Calculated properties

Calculations on nickel in an interstitial site at the Si(001)/SiO2 interface, abrupt-interface model (1.69×10¹⁴ atoms/cm²) with r²SCAN (remark: an idealized interface; this method failed its lab check) yield a solute segregation energy ΔE_seg referenced to a bulk-like site in Si of -0.08 eV and an upward shift of the SiO2 band edges relative to silicon caused by the dopant of -0.03 eV.